Formula; Symmetry; System; Method; Remark; Result
CSiTi3; Pnma, #62; -; r2SCAN; -; "C11 275 GPa; C12 127 GPa; C13 81.3 GPa; C22 275 GPa; C23 110 GPa; C33 334 GPa"
CuZn2Zr2; C2/m, #12; -; r2SCAN; -; magnetic moment 0.1 μ_B/atom
Ag2Bi2La; Cmcm, #63; -; r2SCAN+rVV10; -; "real part of the relative permittivity at 633 nm 2.6; imaginary part of the dielectric constant at a wavelength of 633 nm 18"
a-In26.4Zn12.8W2.1O58.7; -; -; r2SCAN with HSE06's shift; a learned potential made the glass; n at 633 nm 2.139
Sr3Nb5O15; C2/m; -; r2SCAN; -; magnetic moment 0.0 μ_B/atom
AlSe; P6_3/mmc, #194; -; r2SCAN+rVV10; -; "density 3.51 g/cm^3; formation energy ΔEcp relative to the most competing phases 11 meV per atom; E_coh per atom 4.04 eV per atom"
LaN6Ti4; Cmcm, #63; -; r2SCAN; -; enthalpy of formation -1.7 eV per atom
LiLa2NbO6; P21/c; -; r2SCAN; -; "vibrational Helmholtz energy A_vib at 50 K 58 meV per atom; vibrational Helmholtz energy A_vib at 100 K 56 meV per atom; vibrational Helmholtz energy A_vib at 200 K 45 meV per atom; vibrational Helmholtz energy A_vib at 298 K 26 meV per atom; vibrational Helmholtz energy A_vib at 600 K -71 meV per atom; vibrational Helmholtz energy A_vib at 1000 K -255 meV per atom"
AsCCrLi2O7; P2_1/m, #11; -; r2SCAN+U; -; spacing between the uppermost valence band and the next one of like spin 0.01 eV
MnO4S; Pmn2_1, #31; -; r2SCAN+U; -; "maximum phonon frequency 1271 cm-1; highest LO phonon frequency at Γ 1266 cm-1; centroid of the phonon DOS 483 cm-1; θD (from mean phonon frequency) 927 K; largest phonon band gap 312 cm-1; vibrational zero-point energy 89.9 meV per atom"
Nb3Te; Pm-3n, #223; neutral V(Te) defect, Te-rich; r2SCAN; ends as Nb on Te's site beside a vacancy of Nb; "formation energy of the unrelaxed defect 3.76 eV; ΔM_net 0.0 Bohr magnetons"
AgAuCaSc; P4mm, #99; -; r2SCAN; -; DOS at the Fermi level 0.70 per eV per atom
C10H8N4O14SYb2; C2/c; -; r2SCAN+rVV10; -; volume 11 Å³ per atom
2H ε-GaSe; -; Cl(Se) defect, site 2g at 0 0 0.35; r2SCAN+rVV10 with HSE06 band edges; -; 300 K emission peak width (FWHM) for capture of a VBM hole by the 0 charge state 0.44 eV
Br2Te2Tl2U; P-1, #2; -; r2SCAN+rVV10; -; "energy above the convex hull 121 meV per atom; E_coh per atom 3.55 eV per atom; density 6.96 g/cm^3; formation energy E_f calculated with spin–orbit coupling (SOC) -0.839 eV per atom"
Hg2PbGeP4; I-4; -; r2SCAN; -; enthalpy of formation 0.1 eV per atom
F8HgLiZn2; Cmmm, #65; -; r2SCAN; -; "closest Zn–F contact distance 1.99 Å; closest Li–F contact distance 2.00 Å; closest Hg–F contact distance 2.11 Å"
KSe5SnTl; I4/mcm, #140; -; HSE06; -; "calculated smallest direct gap 1.20 eV; calculated band gap in the presence of spin-orbit coupling 1.14 eV"
InZr5; P-62m, #189; -; PBEsol; -; volume 22 Å³ per atom
Fe2Hf3In; P4/mmm, #123; -; r2SCAN; -; "mean Hf Bader volume 15.6 Å3; mean Fe Bader volume 17.9 Å3; mean In Bader volume 24.7 Å3"
Ca2LaN4Ta; Pmn2_1, #31; -; r2SCAN; -; specific heat cv at 298 K 0.346 J/g·K
C8H9NO2; P2_1/c, #14; -; r2SCAN+rVV10 shifted to the HSE06 gap; -; "direct-transition absorption onset at α = 1 × 10⁴ cm⁻¹ 3.89 eV; calculated absorption onset energy minus bandgap 0.06 eV; direct-transition absorption onset at α = 10 × 10⁴ cm⁻¹ 3.97 eV; direct optical absorption coefficient α at λ = 589 nm 0.00 per μm; ideal PCE at 0.5 μm absorber thickness (direct transitions only) 0.1 %"
Ga2MgN4Sn; Pmm2, #25; -; PBEsol; -; "Hill shear modulus 75.32 GPa; isotropic Young's modulus in the Voigt–Reuss–Hill (VRH) scheme 193.7 GPa; VRH Poisson's ratio 0.286; longitudinal wave speed cL in a polycrystal 6.721 km s⁻¹; isotropic aggregate VS 3.682 km s⁻¹"
a-GeAsSeS (atomic ratio Ge:As:Se:S = 27:23:44:6); -; -; r2SCAN+rVV10; "a learned potential made the glass; this method failed its lab check; its conductivities tend to be low"; "harmonic (Allen-Feldman) thermal conductivity at 100 K 0.140 W/m·K; harmonic (Allen-Feldman) thermal conductivity at 150 K 0.150 W/m·K; harmonic (Allen-Feldman) thermal conductivity at 200 K 0.154 W/m·K; harmonic (Allen-Feldman) thermal conductivity at 250 K 0.156 W/m·K; harmonic (Allen-Feldman) thermal conductivity at 400 K 0.158 W/m·K; harmonic (Allen-Feldman) thermal conductivity at 500 K 0.159 W/m·K"
In5GaP5As; Pmm2; on the lattice of In5GaP5Sb; PBEsol+D3(BJ); -; calculated minimum direct band gap 0.170 eV
Ag5CsTe3; P4_2/mnm, #136; H(i) defect; DD-RSH-CAM; -; "E(0/1+) - E_VBM 0.67 eV; E_CBM - E(0/1+) 0.01 eV"
C9H18ClN; P2_1, #4; -; r2SCAN+rVV10; -; "EFG tensor eigenvalue Vzz for N -3.07 ×10²¹ V/m²; EFG asymmetry (N) 0.04; magnitude of the N quadrupole coupling constant 1.52 MHz; frequency of the uppermost N NQR line 1.15 MHz; EFG tensor eigenvalue Vzz for Cl 3.12 ×10²¹ V/m²; EFG asymmetry (Cl) 0.21"
F6K2NiPb; Pmmn, #59; -; r2SCAN+U; -; magnetic moment 0.0 μ_B/atom
FeGa2Zr6; P-62m, #189; -; r2SCAN; -; B0 104 GPa
CdGaLi3; P2_1/m, #11; -; r2SCAN; -; enthalpy of formation -0.3 eV per atom
ScGaAl2N4; Cmmm; at 4 GPa; r2SCAN; -; "distance from gallium to the furthest atom in its first coordination sphere 2.069 Å; ΔV/V -1.548 %"
tetragonal AgLaOS(001)/cubic ZnS(110) heterostructure; -; -; r2SCAN+rVV10 with HSE06 band edges; -; "Ev(AgLaOS) - Ev(ZnS) 1.02 eV; Ec(AgLaOS) - Ec(ZnS) 0.01 eV"